Within PBEsol, LuScInN3 (Imm2, orthorhombic) is found to have a bulk modulus K of 190 GPa. Within r²SCAN, EuPtIn (Pnma, orthorhombic) is found to have a bulk modulus K of 81 GPa. Within r²SCAN, AuVS2 (R-3m) (no spin) is found to have a bulk modulus K of 106 GPa. Experiment gives unstrained BAs (cubic, F-43m) a bulk modulus of 148 GPa. Within PBEsol, cubic boron arsenide (ε_biax = -1.6% in the (111) plane) is found to have a bulk modulus K of 157 GPa. Within r²SCAN, Y2ThS4 (P4/mmm, tetragonal) is found to have a bulk modulus K of 93 GPa. Within PET-OMAD-S (machine-learned potential), W2Ge3 (I4/mmm, tetragonal) is found to have a bulk modulus K of 198 GPa. Within PET-OMat-S+D3(BJ) (machine-learned potential), BeMoO4 (F-43m) is found to have a bulk modulus K of 80 GPa. Within r²SCAN+rVV10, RbSrAs (Pnma, orthorhombic) is found to have a bulk modulus K of 26 GPa. Nb2VCN2 (I4mm, tetragonal) was studied in PET-OMAD-S (machine-learned potential), where its bulk modulus K equals 285 GPa. Measurements on unstrained ZnTe (cubic ZnS type, F-43m) find a bulk modulus of 51 GPa (mean cation polyhedral modulus, equals crystal's by symmetry). Within PBEsol, ZnTe (F-43m) (+1.6% biaxial strain in the (001) plane) is found to have a bulk modulus K of 49 GPa. Experimentally, unstrained AlRu (Pm-3m) has a bulk modulus of 208 GPa. AlRu (P63/mmc, hexagonal) (at the lattice parameters of AlCu) was studied in PBEsol, where its bulk modulus K equals 247 GPa. SrPdB2O5 (P1, triclinic) was studied in r²SCAN, where its bulk modulus K equals 53 GPa. InGa2AlAs4 (P-4m2, tetragonal) was studied in PBEsol, where its bulk modulus K equals 66 GPa. Within PBEsol, NiSe (P63/mmc) (on the lattice of NiS) is found to have a bulk modulus K of 261 GPa. ordered Ge0.25Si0.75 (P3m1, trigonal) (uniaxially strained by -0.5% along [0001]) was studied in PBEsol, where its bulk modulus K equals 89 GPa. ScPd3 (Pm-3m, cubic) (at the lattice parameters of YPd3) was studied in LDA, where its bulk modulus K equals 119 GPa. InBNP (P3m1, trigonal) was studied in LDA, where its bulk modulus K equals 146 GPa. Within r²SCAN, low-cristobalite gallium phosphate is found to have a bulk modulus K of 19 GPa. Within PBEsol, Ni2AgGe (Fm-3m, cubic) is found to have a bulk modulus K of 175 GPa. Hf2TiC2N (P3m1, trigonal) was studied in PET-OMAD-S (machine-learned potential), where its bulk modulus K equals 239 GPa. Within PBEsol, ordered CdTe0.25S0.75 (Cm, monoclinic) is found to have a bulk modulus K of 54 GPa. SrCuAs (P63/mmc, hexagonal) was studied in r²SCAN, where its bulk modulus K equals 64 GPa. Within r²SCAN, Rb2VO2(AsO4) (P21, monoclinic) is found to have a bulk modulus K of 17 GPa. Within PET-OMAD-S (machine-learned potential), B2 CaHg is found to have a bulk modulus K of 39 GPa.